formula; symmetry; method; remark; HgZn4S5–HgZn4Te5 mixing energy (I-4 endmembers as reference) [meV atom⁻¹]
HgZn4Te4S; I-4, no. 82; r²SCAN-L; doubtful: it includes the strain energy of another functional's geometry; 16.67